First-principles data

[r²SCAN shifted to the HSE06 gap] orthorhombic barium peroxide (space group Cmce): refractive index at long wavelengths = 1.81, electronic permittivity = 3.27, refractive index at 589 nm = 1.84, birefringence at long wavelengths = 0.120, birefringence at 589 nm = 0.126, Abbe number = 39; vs experiment: BaO2 (I4/mmm): refractive index = 1.775 (at 589 nm, middle principal value)
[r²SCAN+rVV10 shifted to the HSE06 gap] triclinic C₁₆H₂₈CoN₁₀O₁₀ (space group P1̄): refractive index at long wavelengths = 1.59, electronic permittivity = 2.52, refractive index at 589 nm = 1.60, birefringence at long wavelengths = 0.122, birefringence at 589 nm = 0.128, Abbe number = 64
[r²SCAN shifted to the HSE06 gap] pyrite-type stannic oxide: refractive index at long wavelengths = 2.07, electronic permittivity = 4.28, refractive index at 589 nm = 2.14, onset of direct absorption at 1 per μm = 2.69 eV, computed onset above band gap = 0.12 eV, onset of direct absorption at 10 per μm = 4.73 eV; vs experiment: SnO2 (P42/mnm): refractive index = 2 (at 589 nm), electronic permittivity = 4.1 (approximate value)
[r²SCAN shifted to the HSE06 gap] LaF3 (space group P63cm): refractive index at long wavelengths = 1.59, electronic permittivity = 2.51, refractive index at 589 nm = 1.59, birefringence at long wavelengths = 0.002, birefringence at 589 nm = 0.002, Abbe number = 110; vs experiment: LaF3 (P-3c1): refractive index = 1.601 (single crystal, at 632.8 nm, 300 K)